Computed values

## HgCdTeSe (R3m, No. 160)
the study of doping limits (r2SCAN+rVV10, against HSE06's band edges) results
n-type doping limit below the conduction-band bottom: -0.43 eV
p-type doping limit above the valence-band top: -0.45 eV
lower doping limit: -0.45 eV

## NbSbO4 (Pnna, No. 52)
the study of doping limits (r2SCAN, against HSE06's band edges) results
n-type doping limit below the conduction-band bottom: 0.96 eV

## SrGeSe2 (P21/c, No. 14)
the study of doping limits (r2SCAN+rVV10, against HSE06's band edges) results
n-type doping limit below the conduction-band bottom: 1.06 eV

## Tm3Cu3Sb4 (I-43d, No. 220)
the study of doping limits (r2SCAN, against HSE06's band edges) results
n-type doping limit below the conduction-band bottom: -0.02 eV
p-type doping limit above the valence-band top: -0.63 eV

## Bi3InO6 (R-3, No. 148)
the study of doping limits (r2SCAN, against HSE06's band edges) results
n-type doping limit below the conduction-band bottom: 1.16 eV

## BaMg2Sb2 (P-3m1)
the study of doping limits (r2SCAN, against HSE06's band edges) results
n-type doping limit below the conduction-band bottom: -0.522 eV
p-type doping limit above the valence-band top: -0.17 eV

## Cu2CdSiTe2S2 (C2, No. 5)
the study of doping limits (r2SCAN, against HSE06's band edges) results
n-type doping limit below the conduction-band bottom: 1.014 eV
p-type doping limit above the valence-band top: -0.10 eV

## Cu2GaAlSe2S2 (C2)
the study of doping limits (r2SCAN, against HSE06's band edges) results
n-type doping limit below the conduction-band bottom: 0.87 eV
p-type doping limit above the valence-band top: -0.19 eV
higher doping limit: 0.87 eV

## Dy3Ag3Sb4 (I-43d, No. 220)
the study of doping limits (r2SCAN, against HSE06's band edges) results
n-type doping limit below the conduction-band bottom: 0.34 eV
p-type doping limit above the valence-band top: -0.30 eV

## NaGe3P3 (Pmc21)
the study of doping limits (r2SCAN, against HSE06's band edges) results
n-type doping limit below the conduction-band bottom: 0.07 eV
p-type doping limit above the valence-band top: 0.71 eV
lower doping limit: 0.07 eV

## TiSn4O10 (P-1, No. 2)
the study of doping limits (r2SCAN, against HSE06's band edges) results
n-type doping limit below the conduction-band bottom: -0.74 eV
p-type doping limit above the valence-band top: 1.04 eV

## In3AlO6 (R-3)
the study of doping limits (r2SCAN+rVV10, against HSE06's band edges) results
n-type doping limit below the conduction-band bottom: -1.40 eV
p-type doping limit above the valence-band top: 0.83 eV

## antifluorite rubidium monoxide
the study of doping limits (r2SCAN, against HSE06's band edges) results
n-type doping limit below the conduction-band bottom: 0.54 eV